| formula | space group | theory | result |
|---|---|---|---|
| NiPd3Cu4 | P4/mmm | DFT (r2SCAN) | average Ni Bader charge 0.08 e; average Pd Bader charge -0.28 e; average Cu Bader charge 0.19 e |
| ScFe2Pd8 | C2/m | DFT (r2SCAN) | average Sc Bader charge 1.66 e; average Fe Bader charge 0.78 e; average Pd Bader charge -0.40 e |
| Zr9Co7In14 | Fm-3m | DFT (r2SCAN) | average Zr Bader charge 1.40 e; average Co Bader charge -1.17 e; average In Bader charge -0.32 e |
| Mg8Pt2Ag | Imm2 | DFT (r2SCAN) | average Mg Bader charge 1.46 e; average Pt Bader charge -4.21 e; average Ag Bader charge -3.27 e |
| EuHgPb | P6_3mc | DFT (r2SCAN) | average Eu Bader charge 1.28 e; average Hg Bader charge -0.74 e; average Pb Bader charge -0.54 e |
| LaNiZn3 | Cmcm | DFT (r2SCAN) | average La Bader charge 1.45 e; average Ni Bader charge -0.73 e; average Zn Bader charge -0.24 e |
| Sr9Bi3N2 | P-3m1 | r2SCAN+rVV10 | average Sr Bader charge 1.26 e; average Bi Bader charge -2.16 e; average N Bader charge -2.01 e |
| C8H6AgF6N4P | Fdd2 | r2SCAN+rVV10 | average Ag Bader charge 0.66 e; average C Bader charge 0.59 e; average P Bader charge 3.99 e; average N Bader charge -1.30 e; average H Bader charge 0.14 e; average F Bader charge -0.83 e |